With r2SCAN+rVV10, we obtain for Bi3Sn2Ba3 in C2/m, monoclinic an EFG V_zz (Sn) of -4.75 ×10²¹ V/m² and a η of the EFG at Sn of 0.30. Calculations on V3SiC2 in P63/mmc, hexagonal with DFT-r2SCAN yield an EFG V_zz (Si) of -7.34 ×10²¹ V/m², a η of the EFG at Si of 0.00, an EFG V_zz (C) of 0.10 ×10²¹ V/m² and a η of the EFG at C of 0.00. Calculations on C11H9F2NO2 in P-1, triclinic with r2SCAN+rVV10 yield an EFG V_zz (N) of -5.86 ×10²¹ V/m², a η of the EFG at N of 0.36, an abs(C_Q) for N of 2.89 MHz and a N NQR frequency ν_NQR (highest line) of 2.43 MHz. Calculations on NiCoV6 in Pm-3, cubic with DFT-r2SCAN yield an EFG V_zz (V) of 3.62 ×10²¹ V/m², a η of the EFG at V of 0.28, an abs(C_Q) for V of 4.56 MHz, a V NQR frequency ν_NQR (highest line) of 0.969 MHz, an EFG V_zz (Co) of 0.00 ×10²¹ V/m² and an EFG V_zz (Ni) of 0.00 ×10²¹ V/m². Calculations on CoP in Pnma, orthorhombic with DFT-r2SCAN yield an EFG V_zz (Co) of 0.63 ×10²¹ V/m², a η of the EFG at Co of 0.10, an abs(C_Q) for Co of 6.36 MHz, a Co NQR frequency ν_NQR (highest line) of 1.36 MHz, an EFG V_zz (P) of 4.59 ×10²¹ V/m² and a η of the EFG at P of 0.89. With DFT-r2SCAN, we obtain for NbAlCa2O6 in P21/c, monoclinic an EFG V_zz (Ca) of -2.02 ×10²¹ V/m², a η of the EFG at Ca of 0.59, an abs(C_Q) for Ca of 1.99 MHz, a Ca NQR frequency ν_NQR (highest line) of 0.411 MHz, an EFG V_zz (Al) of -0.152 ×10²¹ V/m² and a η of the EFG at Al of 0.65. With r2SCAN+rVV10, we obtain for AmFr8O6 in R-3, rhombohedral an EFG V_zz (O) of 2.60 ×10²¹ V/m², a η of the EFG at O of 0.27, an abs(C_Q) for O of 1.61 MHz and an O NQR frequency ν_NQR (highest line) of 0.476 MHz. With r2SCAN+rVV10, we obtain for C4H7O2N in P21 an EFG V_zz (N) of -3.18 ×10²¹ V/m², a η of the EFG at N of 0.51, an abs(C_Q) for N of 1.57 MHz and a N NQR frequency ν_NQR (highest line) of 1.38 MHz. With DFT-r2SCAN, we obtain for ScGdGe in I4/mmm, tetragonal an EFG V_zz (Gd) of -4.56 ×10²¹ V/m², a η of the EFG at Gd of 0.00, an abs(C_Q) for Gd of 140 MHz, a Gd NQR frequency ν_NQR (highest line) of 70.0 MHz, an EFG V_zz (Sc) of -1.54 ×10²¹ V/m² and a η of the EFG at Sc of 0.87. Calculations on ThO2 in Pnma with DFT-r2SCAN yield an EFG V_zz (Th) of -18.1 ×10²¹ V/m², a η of the EFG at Th of 0.54, an abs(C_Q) for Th of 1361 MHz and a Th NQR frequency ν_NQR (highest line) of 389 MHz. With DFT-r2SCAN, we obtain for AgPt2Fe in R-3m, rhombohedral an EFG V_zz (Fe) of -2.26 ×10²¹ V/m², a η of the EFG at Fe of 0.00, an EFG V_zz (Ag) of -2.90 ×10²¹ V/m² and a η of the EFG at Ag of 0.00. With DFT-r2SCAN, we obtain for RuHfP in Pnma, orthorhombic an EFG V_zz (Hf) of -10.5 ×10²¹ V/m², a η of the EFG at Hf of 0.22, an abs(C_Q) for Hf of 859 MHz, a Hf NQR frequency ν_NQR (highest line) of 183 MHz, an EFG V_zz (Ru) of 4.34 ×10²¹ V/m² and a η of the EFG at Ru of 0.09. Calculations on FeBi2F8 in C2/m, monoclinic with r2SCAN+U+rVV10 yield an EFG V_zz (Bi) of -16.4 ×10²¹ V/m², a η of the EFG at Bi of 0.32, an abs(C_Q) for Bi of 167 MHz, a Bi NQR frequency ν_NQR (highest line) of 27.6 MHz, an EFG V_zz (Fe) of 20.0 ×10²¹ V/m² and a η of the EFG at Fe of 0.36. With DFT-r2SCAN, we obtain for Ru2Ta in Pnma, orthorhombic an EFG V_zz (Ta) of -6.12 ×10²¹ V/m², a η of the EFG at Ta of 0.92, an abs(C_Q) for Ta of 469 MHz and a Ta NQR frequency ν_NQR (highest line) of 91.3 MHz. Calculations on RhFeCr in I4mm, tetragonal with DFT-r2SCAN yield an EFG V_zz (Rh) of 1.21 ×10²¹ V/m² and a η of the EFG at Rh of 0.04. With r2SCAN+rVV10, we obtain for RuAg2TlCl6 in R-3, rhombohedral an EFG V_zz (Tl) of -9.76 ×10²¹ V/m², a η of the EFG at Tl of 0.00, an EFG V_zz (Ag) of 4.03 ×10²¹ V/m², a η of the EFG at Ag of 0.01, an EFG V_zz (Ru) of 17.7 ×10²¹ V/m² and a η of the EFG at Ru of 0.10. Calculations on LiTl3O4 in I-42m with DFT-r2SCAN yield an EFG V_zz (Li) of -0.136 ×10²¹ V/m², a η of the EFG at Li of 0.00, an abs(C_Q) for Li of 0.132 MHz, a Li NQR frequency ν_NQR (highest line) of 0.066 MHz, an EFG V_zz (O) of -8.84 ×10²¹ V/m² and a η of the EFG at O of 0.85. Calculations on C30H32N4O2S2 in P-1, triclinic with r2SCAN+rVV10 yield an EFG V_zz (O) of 16.1 ×10²¹ V/m², a η of the EFG at O of 0.38, an abs(C_Q) for O of 9.94 MHz, an O NQR frequency ν_NQR (highest line) of 2.91 MHz, an EFG V_zz (S) of 20.3 ×10²¹ V/m² and a η of the EFG at S of 0.82. With r2SCAN+rVV10, we obtain for ScMgCuTe3 in P21/m, monoclinic an EFG V_zz (Cu) of 0.91 ×10²¹ V/m², a η of the EFG at Cu of 0.41, an abs(C_Q) for Cu of 4.82 MHz, a Cu NQR frequency ν_NQR (highest line) of 2.48 MHz, an EFG V_zz (Mg) of -0.50 ×10²¹ V/m² and a η of the EFG at Mg of 0.89. Calculations on MoSnO4 in I41md, tetragonal with DFT-r2SCAN yield an EFG V_zz (Sn) of 7.54 ×10²¹ V/m², a η of the EFG at Sn of 0.19, an EFG V_zz (Mo) of -9.19 ×10²¹ V/m², a η of the EFG at Mo of 0.53, an abs(C_Q) for Mo of 4.89 MHz and a Mo NQR frequency ν_NQR (highest line) of 1.40 MHz. With DFT-r2SCAN, we obtain for AgPt2Mg5 in Pbam, orthorhombic an EFG V_zz (Ag) of -1.17 ×10²¹ V/m². With r2SCAN+rVV10, we obtain for HfPr3Tl3S8 in R-3m, rhombohedral an EFG V_zz (Tl) of -7.87 ×10²¹ V/m² and a η of the EFG at Tl of 0.29. With r2SCAN+rVV10, we obtain for Cs3Tl3CaCl8 in R-3m an EFG V_zz (Cs) of -8.50 ×10²¹ V/m², a η of the EFG at Cs of 0.39, an abs(C_Q) for Cs of 0.705 MHz, a Cs NQR frequency ν_NQR (highest line) of 0.149 MHz, an EFG V_zz (Tl) of 6.20 ×10²¹ V/m² and a η of the EFG at Tl of 0.30. Calculations on Pa2AsN2 in P-3m1, trigonal with DFT-r2SCAN yield an EFG V_zz (As) of 1.54 ×10²¹ V/m², a η of the EFG at As of 0.00, an abs(C_Q) for As of 11.5 MHz, an As NQR frequency ν_NQR (highest line) of 5.77 MHz, an EFG V_zz (N) of -0.54 ×10²¹ V/m² and a η of the EFG at N of 0.00.